Ba5CrN5 (space group C2/m); r2SCAN+rVV10; average phonon frequency: 264 cm⁻¹; Debye temp. (from avg. phonon frequency): 507 K; largest gap in the phonon spectrum: 236 cm⁻¹; zero-point energy: 49.1 meV per atom; cV(298 K): 0.285 J/g·K
diamond-cubic Ge (space group Fd-3m), Al on Ge's site next to Bi on Ge's site; r2SCAN; E_bind for Al_{Ge}^{-} + Bi_{Ge}^{+} ⇌ (Al_{Ge}-Bi_{Ge})^{0} (energy released on pairing): 0.38 eV
SrPb3Hf3TeO13 (space group R3m), nonmagnetic calculation; r2SCAN; crystallographic density Dx: 8.58 g cm⁻³; cohesive energy: 5.83 eV/atom
Al2CTe (space group I-42d); r2SCAN; frequency of the most intense Raman mode: 316 cm⁻¹; % of total integrated Raman intensity in the dominant peak: 43; absolute Raman scattering efficiency of the strongest line: 1200 ×10⁻⁹ per cm per sr; total Raman scattering efficiency S: 2900 ×10⁻⁹ per cm per sr; average high-frequency dielectric constant ε∞: 8.37